DFT results

At the DFT-HSE06 level, N_O in a-In0.1429Ga0.1429Zn0.1429O0.5714 (remark: this method missed its lab check; a learned potential made the glass; only 3 of 6 sites gave a value) shows a standard deviation over sites of the vertical level above valence band (charge 0 to +1) of 0.11 eV.

According to DFT-HSE06, zinc at the aluminum position (ZnAl) in a-Al40O60 (remark: this method missed its lab check; a learned potential made the glass) has a standard deviation over sites of the vertical level above valence band (charge 0 to -1) of 0.25 eV.

At the DFT-HSE06 level, the hydrogen interstitial (H_i) in a-Si0.4286N0.5714 (remark: this method missed its lab check in oxides; a learned potential made the glass; only 2 of 12 sites gave a value) shows a standard deviation over sites of the vertical level above valence band (charge 0 to +1) of 0.09 eV.

According to DFT-HSE06, nitrogen at the oxygen position (NO) in a-La18.18O63.64Si18.18 (remark: this method missed its lab check; a learned potential made the glass; only 2 of 6 sites gave a value) has a standard deviation over sites of the vertical level above valence band (charge +1 to 0) of 0.48 eV.

At the DFT-HSE06 level, carbon at the nitrogen position (CN) in a-Al42.86N14.29O42.86 (remark: this method missed its lab check in oxides; a learned potential made the glass) shows a standard deviation over sites of the vertical level above valence band (charge +2 to +1) of 0.67 eV, a standard deviation over sites of the vertical level above valence band (charge 0 to -1) of 0.37 eV and a standard deviation over sites of the vertical level above valence band (charge -1 to 0) of 0.35 eV.

At the DFT-HSE06 level, holes trapped by the film itself in a-Hf33.33O66.67 (remark: this method missed its lab check; a learned potential made the glass) shows a standard deviation over sites of the vertical level above valence band (charge +1 to 0) of 0.40 eV.

According to DFT-HSE06, O vacancy in amorphous Al2SiO5 (remark: this method missed its lab check; a learned potential made the glass; HSE06 spreads holes too much in silica; only 2 of 6 sites gave a value) has a standard deviation over sites of the vertical level above valence band (charge +2 to +1) of 0.07 eV.